DFT results

According to mBEEF, rhombohedral GaAlB2N4 (space group R3m, rhombohedral) (-1% biaxial strain in the (0001) plane) has an elastic strain energy of 3.987 meV atom⁻¹ and a mean in-plane stress σ∥ (positive = tensile) of -6.529 GPa. According to DFT (LDA), hexagonal La2O3 (+1.5% uniaxial strain along [1-100]) has an elastic strain energy of 1.105 meV atom⁻¹ and a stress along the uniaxial loading direction (positive for tension) of 1.567 GPa. According to MACE-MPA-0 (machine-learned potential), triclinic HfTi3CN2 (space group P1, triclinic) (-2.4% uniaxial strain along [100], other dimensions held) has an elastic strain energy of 7.438 meV atom⁻¹ and a stress along the uniaxial loading direction (positive for tension) of -8.708 GPa. At the DFT-r2SCAN level, GaAs (+2.25% shear strain between [110] and [001]) shows an elastic strain energy of 2.159 meV atom⁻¹ and a τ_shear of 1.353 GPa. According to GFN1-xTB (tight binding), δ′-Ti2N (space group I41/amd) (+2.25% biaxial strain in the (110) plane, other dimensions held) has an elastic strain energy of 17.00 meV atom⁻¹ and a mean in-plane stress σ∥ (positive = tensile) of 8.708 GPa. According to r2SCAN+rVV10, InAl11O17 (space group P63/mmc) (-1% biaxial strain in the (10-10) plane) has an elastic strain energy of 2.279 meV atom⁻¹ and a mean in-plane stress σ∥ (positive = tensile) of -3.478 GPa. According to rVV10, monoclinic Zr2PbGeS6Se2 (space group Cm, monoclinic) (+0.5% biaxial strain in the (100) plane) has an elastic strain energy of 0.265 meV atom⁻¹ and a mean in-plane stress σ∥ (positive = tensile) of 0.344 GPa. At the MACE-MPA-0+D3(BJ) (machine-learned potential) level, orthorhombic Pb3O4 (space group Pbam, orthorhombic) (-1% biaxial strain in the (001) plane) shows an elastic strain energy of 0.965 meV atom⁻¹ and a mean in-plane stress σ∥ (positive = tensile) of -0.927 GPa. At the PET-OMat-S (machine-learned potential) level, orthorhombic Al4P3Sb (space group Amm2, orthorhombic) (+2% uniaxial strain along [100]) shows an elastic strain energy of 2.754 meV atom⁻¹ and a stress along the uniaxial loading direction (positive for tension) of 1.945 GPa. According to r2SCAN+D3(BJ), InP (+1.8% shear strain between [001] and [110]) has an elastic strain energy of 1.201 meV atom⁻¹ and a τ_shear of 0.841 GPa. According to DFT-r2SCAN, Na2TlNbO4 (space group I-42m) (-3% biaxial strain in the (001) plane) has an elastic strain energy of 5.601 meV atom⁻¹ and a mean in-plane stress σ∥ (positive = tensile) of -1.601 GPa. According to rev-vdW-DF2, Sn3O4 (space group P21/c) (+1.5% uniaxial strain along [001], other dimensions held) has an elastic strain energy of 1.103 meV atom⁻¹ and a stress along the uniaxial loading direction (positive for tension) of 1.738 GPa.